First-principles data

Q: What does r2SCAN+rVV10 give for GePtS₂Te₂ [P-3m1]?
A: The density of states within about 0.2 eV of the Fermi level is 0.532 states/eV per atom.

Q: What does rMS-RPBEl give for the (101) surface of Cu2PS4 [I-42m] (13.8 Å film)?
A: The density of states within about 0.2 eV of the Fermi level is 0.883 states/eV per atom.

Q: What does r2SCAN+rVV10 give for V₄W₃Cr(110) [P4/mmm] (4.3 Å thick layer)?
A: The density of states within about 0.2 eV of the Fermi level is 1.488 states/eV per atom.

Q: What does GFN1-xTB (tight binding) give for TiS (titanium monosulfide) [P-6m2] (4 GPa)?
A: The density of states within about 0.2 eV of the Fermi level is 1.777 states/eV per atom and the mean Fermi velocity is 0.652 10⁵ m/s.

Q: What does vdW-DF-cx give for ScIrSn [P-62m]?
A: The density of states within about 0.2 eV of the Fermi level is 0.549 states/eV per atom.

Q: What does vdW-DF3-opt2 give for Zr₃Ti₃Ge₂Sb [P-62m]?
A: The density of states within about 0.2 eV of the Fermi level is 0.459 states/eV per atom.

Q: What does HSE12s give for Ta₆V₂Pd [Immm]?
A: The density of states within about 0.2 eV of the Fermi level is 0.675 states/eV per atom.

Q: What does DFT-LDA give for AuCuIn₄ [P4/mmm]?
A: The density of states within about 0.2 eV of the Fermi level is 0.326 states/eV per atom.